tetragonal Sc3FeZn2 (space group P4/mmm)
functional: r2SCAN
distance between the nearest scandium and iron atoms: 2.79 Å
distance between the nearest scandium and zinc atoms: 2.89 Å